DFT results

## RbNbF6 (R-3)
r²SCAN results
net magnetic moment: 0.00 μB per atom

## MgIrGa (I4mm)
r²SCAN results
states at the Fermi level per eV per atom of its element (Ir 5d): 0.65
states at the Fermi level per eV per atom of its element (Ga 4s): 0.061
states at the Fermi level per eV per atom of its element (Ga 4p): 0.19

## Pd3B on AlN(0001)
r²SCAN with HSE06 band edges results
remark: this method failed its lab check
electron barrier: 2.79 eV
hole barrier: 2.82 eV

## Ba2MgB2O6 (R-3m)
PET-OMAD-S (machine-learned potential) results
lowest optical phonon at the zone centre (negative if imaginary): 74.41 cm⁻¹

## HfIn (C2/m)
r²SCAN results
states at Fermi level with spin-orbit coupling: 0.51 per eV per atom

## rock-salt ScN (Fm-3m)
r²SCAN+rVV10 results
density: 4.33 g/cm³
energy above competing phases: -289 meV/atom
cohesive energy: 6.76 eV/atom
expt.: density 4.21 g/cm³ (cubic, theoretical (fully dense) density), cohesive energy 6.7 eV per atom (rock-salt)

## Ba3V2O7 (I4/mmm), Ba vacancy (Va_Ba) diffusion, ion charge: 2, path: the easiest that leads in all three directions
r²SCAN+U on a learned potential's paths results
migration barrier in all three directions: 4.15 eV

## Mg2Zn4Ga5 (Immm)
r²SCAN results
formation energy: 0.03 eV per atom

## non-crystalline In0.05As0.32Se0.63
r²SCAN+rVV10 results
remark: a learned potential made the glass
mean Born charge (As): 1.85 e
mean Born charge (In): 2.83 e
mean Born charge (Se): -1.19 e

## CrOF (Cmcm)
HSE06 results
computed layer band gap: 4.11 eV

## Ti3Si (Cmcm)
r²SCAN results
states at the Fermi level: 0.43 per eV per atom

## InScO3 (R3c)
LDA results
remark: without LO-TO splitting
highest zone-center phonon frequency: 643 cm⁻¹

## Mn2VI6 (Pnnm)
r²SCAN+U+rVV10 results
computed band gap: 2.60 eV

## Zn2SnS2Cl4 (P-4m2), gap: HSE06, wavelength: 299, thickness: 500
r²SCAN+rVV10 with independent particles and HSE06's gap, where absorption reaches 1 per μm results
remark: by direct transitions alone, 0.26 eV above the indirect gap
photon energy at which absorption reaches 1 per μm: 2.99 eV

## TiRh4Be3 (P4/mmm)
r²SCAN results
volume: 11.6 Å³ per atom

## NbAs(101)/ε-GaSe(0001) stack
r²SCAN+rVV10 results
shortest distance across: 2.87 Å
interface dipole: 0.44 eV